Simulation summary

We ran r²SCAN on triclinic AlCoGeO5 (P-1) and found that its cell volume V is 143.7 Å³, its number of atoms in the cell is 16 and its volume per atom is 8.980 Å³.